Calculated properties

compound	symmetry	system	method	net moment [μB/atom]
Zn2Ni5Fe3	P4/mmm, No. 123	+1.5% (001) biaxial strain, out-of-plane dimension fixed	DFT (PBE)	1.03